DFT results

crystal	space group	theory	result
monoclinic VFeP (vanadium iron phosphide)	P2_1/m	r2SCAN meta-GGA	largest spin moment within a sphere 1.69 μB
Li2MnV(PO4)2	P21/m	r²SCAN+U	largest spin moment within a sphere 4.24 μB
monoclinic SrLaFe2O6 (strontium lanthanum iron oxide)	P2_1/m	r²SCAN+U	largest spin moment within a sphere 3.74 μB; best other order less best altermagnet -20 meV per magnetic atom
monoclinic intermetallic CaLa4Fe	P2_1/m	r2SCAN meta-GGA	largest spin moment within a sphere 2.42 μB
orthorhombic intermetallic TiV2Pt	Ama2	r2SCAN meta-GGA	largest spin moment within a sphere 0.66 μB; best other order less best altermagnet -3.7 meV per magnetic atom
rhombohedral Cr2RhN (chromium rhodium nitride)	R3m	r2SCAN meta-GGA	largest spin moment within a sphere 2.25 μB
orthorhombic WCrB2 (tungsten chromium boride)	Amm2	r2SCAN meta-GGA	largest spin moment within a sphere 1.53 μB
triclinic MgFeP2O7	P-1	r²SCAN+U	largest spin moment within a sphere 3.39 μB
monoclinic intermetallic Y3ScMg	C2/m	r2SCAN meta-GGA	largest spin moment within a sphere 0.38 μB
orthorhombic ZrFeB4 (zirconium iron boride)	Pbam	r2SCAN meta-GGA	largest spin moment within a sphere 1.44 μB
orthorhombic YbMnSi (ytterbium manganese silicide)	Pnma	r2SCAN meta-GGA	largest spin moment within a sphere 3.73 μB; best other order less best altermagnet -90 meV per magnetic atom
trigonal FeZnSb2 (iron zinc antimonide)	P-3m1	r2SCAN meta-GGA	largest spin moment within a sphere 2.55 μB